r2SCAN+D3(BJ) predicts that triclinic C4H12Br6O4Ta2 [P-1, No. 2] (biaxially strained by -4.5% in the (001) plane, cell otherwise fixed) has a hole effective mass (harmonic mean over directions) of 2.785 mₑ, a ΔE vs. the undeformed cell of 6.818 meV per atom and an average in-plane normal stress (+ tensile, − compressive) of -1.976 GPa.
r2SCAN+rVV10 predicts that P63/mmc Zr3Al3C5(0001) on Pm-3m SmRh(111) has an interfacial work of separation of 3.06 J/m^2, a minimum distance across the interface d_min of 2.43 angstrom and a work function of the film minus that of the substrate of -0.58 eV.
Boltzmann equation in r2SCAN gives rhombohedral Li2Si13C13 [R3m, No. 160] (temperature: 300) a r2SCAN BTE lattice thermal conductivity at 300 K, averaged over x, y and z of 82.66 W/m-K, a mean phonon Γ/ω at 300 K (r2SCAN BTE) of 0.24 % and a proportion of κL due to wave-like phonon tunnelling at 300 K (Boltzmann equation, r2SCAN) of 0.84 %.
r2SCAN+rVV10 gives a-Si0.81Al0.13B0.06Ox (remark: a learned potential made the glass; this method failed its lab check; its conductivities tend to be low) a vibrational thermal conductivity at 600 K in the Allen–Feldman model of 1.12 W/m-K.
r2SCAN meta-GGA gives a (110) slab of tetragonal MnPd3Al4 intermetallic [P4/mmm, No. 123] (8.4 Å slab) a total magnetic moment per atom of 0.43 μB/atom.
r2SCAN meta-GGA predicts that orthorhombic potassium rhodium fluoride (KRhF5) [Imma, No. 74] has a total magnetic moment per atom of 0.00 μB/atom.
HSE06 hybrid DFT predicts that a F-on-O substitution (F_{O}) in polar orthorhombic ZrO2 (Wyckoff position 4a (0.13, 0.43, 0.36)) (remark: further charges may be stable) has a free-to-bound emission linewidth at 300 K (hole capture in charge state 0) of 0.64 eV.
r2SCAN+rVV10 with HSE06 band edges gives the GaP(110)/Co3O4(110) interface a ΔEv (film relative to the substrate) of 0.82 eV and a ΔEc (film relative to the substrate) of -0.17 eV.
r2SCAN meta-GGA gives cubic protactinium vanadium nitride (Pa15VN16) [Im-3m, No. 229] (nonmagnetic calculation) an E_f of -1.70 eV/atom.
r2SCAN+U gives trigonal rubidium mercury plutonium chloride (RbHgPuCl6) [P-31c, No. 163] a calculated bandgap energy of 1.98 eV.
r2SCAN meta-GGA gives orthorhombic MgZnAl intermetallic [Pnma, No. 62] an elastic shear modulus of 34.7 GPa, a modulus of elasticity in tension of 88.9 GPa, a transverse contraction ratio of 0.28, a calculated density of 3.67 g/cm^3, a hydrostatic bulk modulus of 67.7 GPa and an AU of 0.64.
r2SCAN+rVV10 gives a Pt-on-Pd substitution (Pt_{Pd}) in tetragonal Ca3Pd4Al4 intermetallic [I-42m, No. 121] (1 in every 12 substituted) a substitutional energy of -0.70 eV.
r2SCAN+rVV10 gives SnSi2Ge3 [Imm2] a V/N of 23.4 Å³ per atom.
r2SCAN meta-GGA gives trigonal rubidium calcium zinc fluoride (Rb3CaZn2F9) [P-3m1, No. 164] an energy above the convex hull of 2 meV per atom, a cohesion energy of 4.13 eV/atom and a calculated density of 4.42 g/cm^3.
MS-B86bl predicts that tetragonal GdIr2Ga2 intermetallic [I4/mmm, No. 139] (+2% strain applied along the [001] axis) has a V/N of 17.8 Å³ per atom.
HSE12s predicts that trigonal Pt2Ni2Cu2Al9 intermetallic [P3m1, No. 156] has a DOS within ~0.4 eV of EF of 0.167 states/eV per atom.